Computed values

Q: What does r2SCAN+D3 give for EuCd$_{2}$P$_{2}$ in P$\bar{3}$m1?
A: The magnetic moment is 7.0 μB per formula unit.

Q: What does DFT (r2SCAN) give for Rb7Mg3Os2Ta2O12F9 in P4/nmm?
A: The magnetic moment is 0.00 μB per formula unit.

Q: What does DFT (PBEsol) give for FeAl in Pm-3m (remark: other calculations of this phase find no net moment)?
A: The total spin moment is 0.70 μB/formula unit.

Q: What does r2SCAN+rVV10 give for La$_{8}$Bi$_{3}$Sb$_{3}$ in C2?
A: The total magnetic moment is 3.49 μB/formula unit.

Task: estimate the DFT (PBE) result for inverse perovskite Ca$_{3}$SnN.
Answer: total magnetic moment 0.00 μB/formula unit

Task: estimate the DFT (r2SCAN) result for LaAlMoO$_{6}$ in P312.
Answer: total magnetic moment per formula unit 0.00 μB

Task: estimate the HSE06+D3 result for Hg$_{2}$ICl in I4mm.
Answer: total spin moment 0.00 μB/formula unit

Task: estimate the HSE12s result for Co3Ag4Cu5 in P3m1 (remark: another spin order may be lower).
Answer: total spin moment per formula unit 6.77 μB